DFT results

* In₂PSb (P3m1, trigonal): r2SCAN cell volume 485.1 Å³, number of formula units Z 4, volume per atom 30.32 Å³
* monteponite (CdO): HSE06 cell volume (Z = 4) 104.2 Å³
* PbZnS₂ (R3̄m, rhombohedral): PBEsol cell volume (hexagonal axes, Z = 3) 244.0 Å³
* β-LiAl (Fd-3m): PBE cell volume (16 atoms) 256.8 Å³
* GdPd₂In (Immm, orthorhombic): HISS cell volume 158.1 Å³, number of atoms in the cell 8
* Cs2MoICl5 (C2/m): r2SCAN+U+rVV10 cell volume 1102 Å³, number of atoms in the cell 36
* Cd₃S₂Se (P31m, trigonal): r2SCAN cell volume (12 atoms) 318.1 Å³
* GaB4P4Sb (Imm2): MACE-MPA-0 (machine-learned potential) cell volume 288.7 Å³, number of formula units Z 2, volume per atom 14.43 Å³